Sr3SiO [Pnma, orthorhombic] was studied in r²SCAN, where its magnetic moment equals 0.00 μB per formula unit.

PbIn15O24 [P1] was studied in HSE06, where its magnetic moment equals 0.00 μB per formula unit.

Within r²SCAN, BaIn2P [P4/nmm, tetragonal] is found to have a magnetic moment of 0.00 μB per formula unit.

Within r²SCAN+U, CaCrF5 [C2/c, monoclinic] is found to have a magnetic moment of 0.00 μB per formula unit.

PbNd6O4(PO4)4 [P-1] was studied in HSE06 (remark: 4f moments left out), where its magnetic moment equals 0.00 μB per formula unit.

Within r²SCAN+U, Fr3UBr6 [P21/c] is found to have a magnetic moment of 3.0 μB per formula unit.

Within GGA-PBEsol, MnFeNi2 [P4/mmm] (remark: not the ground state) is found to have a magnetic moment of 5.47 μB per formula unit.

Within r²SCAN, BeZnP4 [P4_3, tetragonal] is found to have a magnetic moment of 0.00 μB per formula unit.

Within LDA, CoNi [R-3m] is found to have a magnetic moment of 2.20 μB per formula unit.

Within r²SCAN, RbNa2CuO2 [Pnnm, orthorhombic] is found to have a magnetic moment of 0.00 μB per formula unit.

Ta5Nb2V [Pbam, orthorhombic] was studied in r²SCAN, where its magnetic moment equals 0.00 μB per formula unit.

SrFe2PbO6 [P4/mmm, tetragonal] was studied in GGA-PBE (remark: another spin order may be lower), where its magnetic moment equals 7.31 μB per formula unit.

Within r²SCAN, MnPdAuAl [F-43m, cubic] is found to have a magnetic moment of 4.29 μB per formula unit.

MnCo2AuN [P4/mmm, tetragonal] was studied in optPBE-vdW, where its magnetic moment equals 6.04 μB per formula unit.

Within r²SCAN, MoNi4Pt4 [I4/mmm, tetragonal] is found to have a magnetic moment of 2.68 μB per formula unit.

Within HSE06, KRuO4 [I4_1/a, tetragonal] (remark: other calculations of this phase find no net moment) is found to have a magnetic moment of 1.00 μB per formula unit.

Li2Hg2S3 [I2_13, cubic] was studied in HSE06+D3, where its magnetic moment equals 0.00 μB per formula unit.

Li2CdSnSe4 [Pna21] was studied in r²SCAN+rVV10, where its magnetic moment equals 0.00 μB per formula unit.

Within r²SCAN, BaSr3Pt5 [Amm2, orthorhombic] is found to have a magnetic moment of 0.00 μB per formula unit.

Within r²SCAN0, NiCr2O4 [Fd-3m] (remark: in its own antiferromagnetic order) is found to have a magnetic moment of 0.00 μB per formula unit.

Fe2AuNi4 [Imm2, orthorhombic] was studied in r²SCAN (remark: another spin order may be lower), where its magnetic moment equals 8.73 μB per formula unit.

Within r²SCAN, La2Rh4NiAs3 [P-4m2, tetragonal] is found to have a magnetic moment of 0.76 μB per formula unit.

Within r²SCAN+U, Fe(SO4)F2 [P4/n, tetragonal] is found to have a magnetic moment of 0.00 μB per formula unit.

Within GGA-PBEsol, UIrGa5 [P4/mmm, tetragonal] is found to have a magnetic moment of 0.00 μB per formula unit.